First-principles data

Task: estimate the PET-MAD-S 1.6 (machine-learned potential) result for Hf1 Mo2 Si2 Zr1 in I4mm.
Answer: unit cell volume 202.6 Å³ and number of atoms in the cell 12

Task: estimate the r²SCAN+rVV10 result for As3 Ga4 Sb1 in P-43m.
Answer: unit cell volume 191.5 Å³, number of formula units Z 1 and volume per atom 23.94 Å³

Q: What does r²SCAN give for Ag1 Co1 Ni1 Sb4 in C2/m?
A: The cell volume is 576.1 Å³, the number of formula units Z is 4 and the volume per atom is 20.58 Å³.

Q: What does r²SCAN+rVV10 give for Ga2 In2 O11 V2 in P321?
A: The conventional cell volume is 214.4 Å³ and the number of atoms in the cell is 17.

Q: What does r²SCAN give for Ba3 Nb2 S7 in I4/mmm?
A: The volume of the conventional unit cell is 598.6 Å³ and the number of atoms in the cell is 24.

Q: What does r²SCAN give for technetium mononitride in R3m?
A: The unit cell volume (hexagonal axes, 6 atoms) is 66.66 Å³.

Task: estimate the r²SCANh result for lithium metaborate in Pc.
Answer: volume of the unit cell (8 atoms) 70.48 Å³ and volume per atom 8.810 Å³

Q: What does r²SCAN+rVV10 give for AuScO2 in P63/mmc?
A: The unit cell volume (8 atoms) is 109.1 Å³ and the volume per atom is 13.64 Å³.